Calculated properties

CaAu2AgZn2 (P-3m1, #164) by DFT-r2SCAN -> unit-cell volume (6 atoms) 114.8 Å³
NaAu3SnTe4 (P-43m, #215) by DFT-r2SCAN -> unit cell volume 292.1 Å³, number of formula units Z 1, volume per atom 32.46 Å³
Zn2SeTe (P-4m2) by DFT (LDA) -> conventional cell volume 96.13 Å³, number of formula units Z 1
BiRuF7 (P21/c, #14) by r²SCAN+rVV10 -> conventional cell volume (Z = 4) 460.1 Å³